- cubic cesium bromide (110) grown on rhombohedral cesium dichloroiodide (01-12): r2SCAN+rVV10 work of separation 0.227 J/m², shortest distance across 3.24 Å, interface dipole -0.452 eV
- monoclinic BaBi$_{2}$ [C2/m]: r2SCAN+rVV10 states at the Fermi level 0.47 per eV per atom
- chalcopyrite CuAlS$_{2}$, biaxial ε$_{∥}$ = -3%, (110) plane: HSE06 lowest optical phonon at the zone centre (negative if imaginary) 73.11 cm⁻¹
- monoclinic Ba$_{2}$TiO$_{4}$, samarium-on-barium substitution (SmBa), crystallographic site 4e, x/a = 0.03, y/b = -0.0, z/c = 0.3: HSE06 (remark: 4f levels left out) transition level above valence band (+1/0) 5.00 eV, transition level below conduction band (+1/0) 0.77 eV
- non-crystalline Y$_{2}$O$_{3}$–Al$_{2}$O$_{3}$–SiO$_{2}$ (32 mol% Y$_{2}$O$_{3}$, 28 mol% Al$_{2}$O$_{3}$, 40 mol% SiO$_{2}$): HSE06 (remark: a learned potential made the glass) calculated gap with tail states 5.514 eV
- monoclinic Ba$_{2}$AmWO$_{6}$ [C2/m]: r2SCAN+U distance to the next valence band of its spin 0.04 eV
- Mo3Se4S2 [P3m1]: r2SCAN and r2SCAN+rVV10 largest Pockels coefficient 1.34 pm/V, largest n3r 17.7 pm/V, largest n3r over the permittivity along the field 3.15 pm/V
- rhombohedral LuB [R-3m]: r2SCAN+rVV10 volume 15.3 Å³ per atom
- (11-20) WC-type MoC surface: r2SCAN work function 4.22 eV; vs experiment: MoC (phase not stated): work function 3.8 eV
- SbPO4 [Cmcm]: r2SCAN+D3(BJ) formation energy -1.99 eV per atom
- hexagonal ScCu$_{5}$ [P6/mmm]: r2SCAN plasma frequency 5.63 eV, rms Fermi velocity 5.72 ×10⁵ m/s, resistivity times mean free path 9.70 ×10⁻¹⁶ Ω m², lowest plasma frequency 4.55 eV, highest plasma frequency 7.33 eV, resistivity times mean free path along best axis 6.27 ×10⁻¹⁶ Ω m²
- Ni$_{2}$CoO$_{2}$(BO$_{3}$) ludwigite: r2SCAN+U and HSE06 static dielectric constant 8.8
- HfPdCu [I4mm]: r2SCAN+SOC density of states within about 0.2 eV of the Fermi level 0.356 states/eV per atom, mean Fermi velocity 5.344 10⁵ m/s
- monoclinic C$_{8}$H$_{8}$CuN$_{6}$O$_{4}$ [P2$_{1}$/c], inner-shell 1s electrons of N atoms: HSE06 binding energy from the valence band top 397.66 eV
- monoclinic BaGeS$_{3}$ [P2$_{1}$/c]: r2SCAN+rVV10 shifted to the HSE06 gap calculated onset above band gap 0.31 eV, onset of direct absorption at 10 per μm 3.80 eV, direct absorption at 589 nm 0.00 per μm, efficiency of an ideal solar cell 0.5 μm thick by direct absorption 5.8 %
- Y4RhCl5 [#12]: r2SCAN+rVV10 electrons per atom (filled shells, Y 4d) 1.8, band centre from the Fermi level (filled shells, Y 4d) -3.02 eV, electrons per atom (filled shells, Rh 4d) 8.2, band centre from the Fermi level (filled shells, Rh 4d) -3.15 eV, electrons per atom (filled shells, Cl 3p) 5.4, band centre from the Fermi level (filled shells, Cl 3p) -6.40 eV
- trigonal Y$_{3}$SiS$_{2}$ [P-3m1]: r2SCAN unscreened plasma energy of free electrons 3.99 eV, least unscreened plasma energy over polarisations 3.90 eV, lowest plasmon 16.87 eV, sunlight absorbed by an opaque piece 58 %, daylight through a 10 nm film 48 %, width of hyperbolic range 0.00 eV
- rhombohedral Ba$_{3}$AgSbO$_{6}$ [R-3c]: r2SCAN nearest neighbours (Sb–O) 2.02 Å, nearest neighbours (Ag–O) 2.52 Å, nearest neighbours (Ba–O) 2.70 Å
- trigonal Cd$_{5}$MgS$_{4}$Te$_{2}$ [P3m1]: r2SCAN lowest optical phonon at the zone centre (negative if imaginary) 20.28 cm⁻¹
- rhombohedral Be$_{3}$ZnTe$_{3}$S [R3m]: PBEsol+D3(BJ) calculated band gap 1.73 eV
- hexagonal BaPd$_{5}$ [P6/mmm]: LAK density of states within about 0.2 eV of the Fermi level 0.868 states/eV per atom
- Al6N3P2As [Pm], neutral N-on-P antisite (site 1 of 2), 24-atom cell, from the pure elements: PET-MAD-S 1.6 (machine-learned potential) formation energy -0.93 eV
- rhombohedral CsNbCl$_{6}$ [R-3], P = 8 GPa: PBEsol volume 21.8 Å³ per atom
- crystalline Ti$_{3}$TaC$_{4}$/amorphous hafnium silicate gate stack, with 2 O/nm² at the interface: r2SCAN with HSE06 band edges (remark: a learned potential made the glass; doubtful) hole barrier 4.656 eV
- rhombohedral CdHg$_{3}$SeS$_{3}$ [R3m]: r2SCAN+D4 (remark: doubtful: it includes the strain energy of another functional's geometry) energy of mixing from CdHg3Se4 and CdHg3S4 in the P-43m structure 4.140 meV/atom
- triclinic CdAl$_{2}$SeS$_{3}$ [P1]: r2SCAN shifted to the HSE06 gap onset of direct absorption at 1 per μm 3.78 eV, calculated onset above band gap 0.19 eV, onset of direct absorption at 10 per μm 4.59 eV, direct absorption at 589 nm 0.00 per μm, efficiency of an ideal solar cell 0.5 μm thick by direct absorption 0.4 %
- trigonal Ba$_{2}$H$_{3}$I [P-3m1], 300 K: r2SCAN cubic forces at classical thermal displacements percent of harmonic 21, four phonon percent of heat carrying phonons scattering 19, tunnelling percent of conductivity 7
- tetragonal YCuZnAl$_{2}$ [I4mm]: r2SCAN elastic constant (C11) 178 GPa, elastic constant (C12) 35.6 GPa, elastic constant (C13) 72.7 GPa, elastic constant (C33) 148 GPa, elastic constant (C44) 64.4 GPa, elastic constant (C66) 58.9 GPa
- orthorhombic Ta$_{5}$Nb$_{2}$Fe [Pbam]: r2SCAN states at Fermi level with spin-orbit coupling 0.94 per eV per atom, cohesive energy with spin-orbit coupling 6.84 eV/atom
- TiP-type HfP [P6$_{3}$/mmc]: r2SCAN interband ε2 (0.5 eV) 47, interband ε2 (0.75 eV) 38, interband ε2 (1 eV) 33, interband ε2 (1.25 eV) 30, interband ε2 (1.5 eV) 28, interband ε2 (2 eV) 20
- orthorhombic HfCuGaAl [Pmmm]: r2SCAN (remark: metallic, and in good metals electrons carry most of the heat) electronic thermal conductivity by Wiedemann Franz at 300 K 57 W/(m K), bulk over shear modulus 1.62, longitudinal sound speed 5.09 km/s, transverse sound speed 2.96 km/s, mean sound speed 3.29 km/s, Debye temperature 391 K, minimum lattice thermal conductivity 0.98 W/(m K)
- ReNi2 [Immm]: r2SCAN bulk modulus 298 GPa